First-principles data

We ran HSE on Ag2BaMg2 (I4/mmm, #139) and found that its volume of the unit cell (10 atoms) is 273.6 Å³.

When Zr6FeBi2 (P-62m) is calculated with r2SCAN-L, the volume of the unit cell (9 atoms) is 199.4 Å³ and the volume per atom is 22.15 Å³.

When B2Ru2Zn (Cmmm, #65) is calculated with r²SCAN, the volume of the unit cell is 105.0 Å³ and the number of atoms in the cell is 10.

When Au2BaS2 (I4_1/amd, #141) is calculated with r²SCAN, the volume of the unit cell (20 atoms) is 541.8 Å³ and the volume per atom is 27.09 Å³.

We ran GGA-PBEsol on HfN4Si2 (P2_1/m, #11) and found that its unit cell volume (Z = 2) is 172.7 Å³.

We ran GGA-PBEsol on Ir2La2Zn (Immm, #71) and found that its unit cell volume (10 atoms) is 213.2 Å³ and its volume per atom is 21.32 Å³.

We ran r²SCAN on B3Ni5 (P4/ncc, #130) and found that its unit-cell volume is 293.4 Å³ and its number of formula units Z is 4.

When LiO6PbReSr (R3, #146) is calculated with r²SCAN, the unit cell volume (hexagonal axes, Z = 3) is 372.3 Å³.

When AuPt5 (P4/mmm, #123) is calculated with BEEF-vdW, the conventional cell volume is 98.16 Å³ and the number of formula units Z is 1.

When Al3N4Sc (Cm, #8) is calculated with r²SCAN, the volume of the conventional unit cell (32 atoms) is 362.7 Å³.

We ran r²SCAN on As4Ba3Be2Sr (Cm, #8) and found that its volume of the unit cell is 592.8 Å³ and its number of formula units Z is 2.

We ran GGA-PBE on BiMn (P6_3/mmc, #194) and found that its unit cell volume (4 atoms) is 92.03 Å³ and its volume per atom is 23.01 Å³.

We ran GGA-PBEsol on Ge3SSe2 (Immm) and found that its conventional cell volume (12 atoms) is 248.0 Å³.

We ran MACE-MPA-0 (machine-learned potential) on CaGe (Cmcm, #63) and found that its volume of the conventional unit cell (8 atoms) is 199.3 Å³.

We ran PBE+D3(BJ) on Mo3VS5Se3 (P3m1) and found that its unit cell volume is 215.7 Å³ and its number of atoms in the cell is 12.

When Si4Ti3V (Pmmm, #47) is calculated with GGA-PBEsol, the unit cell volume (Z = 1) is 110.1 Å³.

When K3Mg2O6Sb (C2/m, #12) is calculated with r²SCAN, the unit cell volume is 312.5 Å³ and the number of formula units Z is 2.

When TaV2 (P-3m1, #164) is calculated with PET-MAD-S 1.6 (machine-learned potential), the cell volume V (Z = 1) is 45.62 Å³.

When Ba3SrTa2O9 (P63/m) is calculated with r²SCAN, the volume of the unit cell is 495.7 Å³, the number of atoms in the cell is 30 and the volume per atom is 16.52 Å³.

When N2TaZr3 (Cmcm, #63) is calculated with r²SCAN, the unit cell volume (24 atoms) is 368.4 Å³ and the volume per atom is 15.35 Å³.

We ran GGA-PBEsol on MgNi6P4 (P-6m2, #187) and found that its volume of the unit cell is 128.2 Å³, its number of formula units Z is 1 and its volume per atom is 11.65 Å³.

When AlInO3 (R32, #155) is calculated with PET-MAD-S 1.6 (machine-learned potential), the unit cell volume (hexagonal axes, 30 atoms) is 315.9 Å³.

When CdHgSe2 (P-4m2, #115) is calculated with RPBE, the unit cell volume is 127.3 Å³ and the number of atoms in the cell is 4.

When AuLaO2S (P2_1, #4) is calculated with SevenNet-l3i5+D3(BJ) (machine-learned potential), the cell volume (Z = 2) is 199.4 Å³.